{"compound": "CdPbSSe", "space_group": "R3m", "method": "r2SCAN+SOC", "cell volume (hexagonal axes) [Å³]": 757.9, "number of formula units Z": 6}
{"compound": "ordered Mo0.75W0.25Pt", "space_group": "Fmm2", "method": "DFT (r2SCAN)", "volume of the conventional unit cell (32 atoms) [Å³]": 486.5}